Q: What does DFT (PBEsol) give for Ti2Nb3CrN6 (P3m1) (remark: another spin order may be lower)?
A: The net moment m per formula unit is 2.01 μB.

Q: What does DFT (LDA) give for Cs2InCrI6 (Fm-3m) (remark: not the ground state)?
A: The net moment m per formula unit is 3.0 μB.

Q: What does DFT (PBEsol) give for Mn3Fe3Pt2Ni2 (P4mm) (remark: another spin order may be lower)?
A: The net moment m per formula unit is 18.08 μB.

Q: What does TPSS give for Sr2CoIn2O6 (C2/m) (remark: another spin order may be lower)?
A: The net moment m per formula unit is 3.01 μB.

Q: What does DFT (r2SCAN) give for PaSc3Ru3 (I4mm)?
A: The net moment m per formula unit is 0.00 μB.

Task: estimate the r2SCAN+rVV10 result for Cu2HgRuSe4 (R-3m) (remark: the magnetic order is undecided).
Answer: net moment m per formula unit 0.00 μB

Task: estimate the r2SCAN+rVV10 result for C24H24CuN6O14S2 (P-1).
Answer: net moment m per formula unit 1.00 μB

Task: estimate the DFT (PBEsol) result for MgMnOSe (Pm).
Answer: net moment m per formula unit 0.00 μB

Q: What does DFT (PBEsol) give for AgCrS2 (R3m) (remark: other calculations of this phase find no net moment)?
A: The net moment m per formula unit is 3.0 μB.

Q: What does r2SCAN+rVV10 give for C10H6Br2Cl4CuN2 (C2/c)?
A: The net moment m per formula unit is 0.00 μB.

Task: estimate the DFT (PBEsol) result for CrFeIr4Ge2 (R-3m) (remark: another spin order may be lower).
Answer: net moment m per formula unit 6.9 μB

Q: What does DFT (r2SCAN) give for ZnPtO2 (P41212)?
A: The net moment m per formula unit is 0.00 μB.

Q: What does DFT (r2SCAN) give for Co3Pt7 (C2/m)?
A: The net moment m per formula unit is 8.75 μB.

Q: What does hybrid DFT (HSE06) give for FePd6Cu (P4/mmm)?
A: The net moment m per formula unit is 5.43 μB.

Q: What does DFT (PBE) give for AgBi2S3Cl (P21/m)?
A: The net moment m per formula unit is 0.00 μB.

Task: estimate the hybrid DFT (HSE06) result for Sr5Bi2O2 (P4/mmm).
Answer: net moment m per formula unit 0.00 μB

Task: estimate the DFT (PBE) result for VPd3B (Pm-3m).
Answer: net moment m per formula unit 3.58 μB

Task: estimate the r2SCAN+U result for Co3TeO6 (C2/c).
Answer: net moment m per formula unit 0.00 μB

Task: estimate the r2SCAN+D4 result for Si8Sb3As8 (P-3).
Answer: net moment m per formula unit 0.00 μB

Q: What does hybrid DFT (HSE06) give for Ca23CuF48 (Cmmm) (remark: the magnetic order is undecided)?
A: The net moment m per formula unit is 1.00 μB.

Q: What does DFT (r2SCAN) give for Ti2CoGa2 (I41/amd)?
A: The net moment m per formula unit is 0.63 μB.

Task: estimate the DFT (r2SCAN) result for CaHgO2 (R-3m).
Answer: net moment m per formula unit 0.00 μB

Q: What does DFT (r2SCAN) give for V3S5 (P1)?
A: The net moment m per formula unit is 0.00 μB.

Q: What does DFT (LDA) give for AgP2VSe6 (C2)?
A: The net moment m per formula unit is 2.00 μB.